First-principles data

| formula | space group | functional | result |
|---|---|---|---|
| CaRuIrSi2 | I-4m2 | LAK | conventional cell volume (Z = 2) 170.2 Å³ |
| Ni7O8 | P2/m | r²SCAN+U | conventional cell volume (15 atoms) 143.1 Å³ |
| SrZn15SeS15 | Pc | r²SCANh | conventional cell volume 1306 Å³; number of atoms in the cell 64 |
| SrNp2F11 | Ibam | DFT (r2SCAN) | conventional cell volume 1009 Å³; number of formula units Z 4 |
| Mg2CdZn2O5 | R3m | hybrid DFT (HSE06) | conventional cell volume (hexagonal axes) 380.8 Å³; number of formula units Z 3 |
| Hf4Zr3N | P6322 | DFT (r2SCAN) | conventional cell volume 978.2 Å³; number of atoms in the cell 48; volume per atom 20.38 Å³ |
| ZrSi3O8 | C2/m | DFT-PBE | conventional cell volume 221.7 Å³; number of formula units Z 2 |
| tetrataenite (FeNi) | - | DFT-PBEsol | conventional cell volume 21.51 Å³; number of formula units Z 1 |